Computed values

We ran rev-vdW-DF2 on tetragonal Ba2HfSe2S2 (space group I4/mmm, no. 139) and found that its volume is 28.5 Å³/atom. We ran DFT (PBEsol) on orthorhombic SnGe3Si6 (space group Imm2, no. 44) and found that its formation energy is 0.05 eV/atom. We ran DD-r²SCANH on monoclinic AlGaTe2 (space group Cm, no. 8) (biaxially strained by +3% in the (001) plane, cell otherwise fixed) and found that its calculated smallest direct gap is 1.607 eV. When tetragonal Sr2Au4GeSi3 (space group P-4m2, no. 115) is calculated with r2SCAN meta-GGA, the interband ε2 (3 eV) is 9.1 and the interband ε2 (5 eV) is 6.3.